Calculated properties

NiSiO3 (R-3); r²SCAN+U+rVV10; volume of the unit cell (hexagonal axes): 260.4 Å³; number of formula units Z: 6
Zn4Te3S (P-43m); DFT-PBEsol; volume of the unit cell: 203.5 Å³; number of formula units Z: 1
La4O3Br4 (Pmm2); DFT-r2SCAN; volume of the unit cell: 257.9 Å³; number of atoms in the cell: 11
NbMoO5 (niobium molybdenum oxide) (P4/nmm); CHGNet 0.3.0 (machine-learned potential); volume of the unit cell (Z = 2): 209.6 Å³